DFT results

DyCuOSe (space group P4/nmm, no. 129) was studied in r2SCAN+rVV10, where its shear modulus equals 44 GPa and its Young's modulus E equals 115 GPa.